| Formula | Space group | Method | Result |
|---|---|---|---|
| Ni$_4$VZn$_3$ | #123 | DFT (r2SCAN) | cell volume 92.56 Å³; number of atoms in the cell 8 |
| tetragonal O$_3$W | #129 | optB88-vdW | cell volume 111.8 Å³; number of atoms in the cell 8 |
| Mo$_5$Ta$_2$Ti | #69 | hybrid DFT (HSE06) | cell volume 510.5 Å³; number of atoms in the cell 32; volume per atom 15.95 Å³ |
| AgInSn | #131 | MS-B86bl | cell volume (Z = 2) 147.7 Å³ |
| Al2SbAs | P-4m2 | DFT (LDA) | cell volume 101.0 Å³; number of atoms in the cell 4 |
| Cu$_8$HHfMg$_3$ | #8 | DFT (r2SCAN) | cell volume 344.8 Å³; number of formula units Z 2 |
| Ag$_2$Cu$_2$Ti$_3$Zr | #107 | DFT (PBEsol) | cell volume 254.4 Å³; number of formula units Z 2 |
| Co$_2$ScTi$_2$ | #127 | DFT (r2SCAN) | cell volume 151.1 Å³; number of atoms in the cell 10; volume per atom 15.11 Å³ |
| BiLiO$_6$Ti$_2$ | #146 | DFT (LDA) | cell volume (hexagonal axes, 30 atoms) 328.5 Å³ |
| 1T-NiTe$_2$ | #164 | DFT (LDA) | cell volume 64.25 Å³; number of formula units Z 1 |
| ilmenite-type ZnTiO3 | R-3 | DFT (r2SCAN) | cell volume (hexagonal axes) 309.0 Å³; number of formula units Z 6 |
| S$_8$SnTaTiV | #10 | r2SCAN+D3(BJ) | cell volume 242.7 Å³; number of formula units Z 1; volume per atom 20.23 Å³ |